{"formula": "Au3Rh", "sg": "Pm-3m", "xc": "r²SCAN", "volume of the conventional unit cell (4 atoms) [Å³]": 66.14, "volume per atom [Å³]": 16.53}
{"formula": "β-MgPd3", "sg": "Pm-3m", "xc": "LDA+SOC", "volume of the conventional unit cell (4 atoms) [Å³]": 57.92}
{"formula": "Ag₂InAlO₄", "sg": "P3̄m1, #164", "xc": "HSE", "volume of the conventional unit cell [Å³]": 103.0, "number of formula units Z": 1}
{"formula": "Ge₄SSe₃", "sg": "Pm, #6", "xc": "rev-vdW-DF2", "volume of the conventional unit cell [Å³]": 182.6, "number of formula units Z": 1}
{"formula": "NdScOS₂", "sg": "P4/nmm, #129", "xc": "r²SCAN", "volume of the conventional unit cell [Å³]": 193.2, "number of atoms in the cell": 10, "volume per atom [Å³]": 19.32}
{"formula": "ZnAg", "sg": "I4₁/amd, #141", "xc": "HSE", "volume of the conventional unit cell (Z = 4) [Å³]": 129.0}
{"formula": "Sr3Y2Ge3O12", "sg": "Ia-3d", "xc": "HSE", "volume of the conventional unit cell (Z = 8) [Å³]": 2254}
{"formula": "zinc-blende InAs", "sg": "F-43m", "xc": "HSEsol", "volume of the conventional unit cell (8 atoms) [Å³]": 221.0}
{"formula": "RhPt", "sg": "P4/mmm", "xc": "DFT-LDA", "volume of the conventional unit cell (2 atoms) [Å³]": 28.00}
{"formula": "layered perovskite KLaTiO₄", "xc": "r²SCAN", "volume of the conventional unit cell [Å³]": 207.8, "number of atoms in the cell": 14}
{"formula": "CsFeP₂O₇", "sg": "P2₁/c, #14", "xc": "r2SCAN+U", "volume of the conventional unit cell [Å³]": 628.3, "number of atoms in the cell": 44}
{"formula": "AlB₃P₄", "sg": "P4̄3m, #215", "xc": "GGA-PBE", "volume of the conventional unit cell [Å³]": 111.7, "number of formula units Z": 1, "volume per atom [Å³]": 13.96}